Calculated properties

Mn2NCl (space group No. 33) by r2SCAN+rVV10 => conventional cell volume (Z = 4) 270.2 Å³, volume per atom 16.89 Å³
AgCu8 (space group I4/mmm) by EAM (force field) => conventional cell volume 227.0 Å³, number of atoms in the cell 18
CuInTe2 (space group I-42d) by r2SCAN+rVV10 => conventional cell volume 477.0 Å³, number of formula units Z 4, volume per atom 29.81 Å³
Ga2InP3 (space group No. 156) by r2SCAN meta-GGA => conventional cell volume 132.0 Å³, number of formula units Z 1
GaAl3Pt4Mg2 (space group No. 25) by PET-MAD-S 1.6 (machine-learned potential) => conventional cell volume 167.0 Å³, number of formula units Z 1
Cu2Mg3 (space group No. 127) by r2SCAN meta-GGA => conventional cell volume (10 atoms) 169.1 Å³, volume per atom 16.91 Å³
AlCu2Ba2 (space group No. 166) by r2SCAN meta-GGA => conventional cell volume (hexagonal axes) 468.2 Å³, number of atoms in the cell 15, volume per atom 31.21 Å³
B5P3BiSb (space group R3m) by r2SCAN meta-GGA => conventional cell volume (hexagonal axes) 437.9 Å³, number of formula units Z 3
PtBaGe (space group No. 198) by DFT (PBE) => conventional cell volume (Z = 4) 326.3 Å³
ordered In2.5Al0.5P2Bi (space group No. 156) by r2SCAN meta-GGA => conventional cell volume 343.0 Å³, number of atoms in the cell 12, volume per atom 28.59 Å³
ordered SnS0.75Te0.25 (space group No. 65) by DFT (PBEsol) => conventional cell volume (16 atoms) 408.1 Å³, volume per atom 25.51 Å³
Ni3Li5N3 (space group No. 189) by r2SCAN meta-GGA => conventional cell volume (Z = 1) 125.5 Å³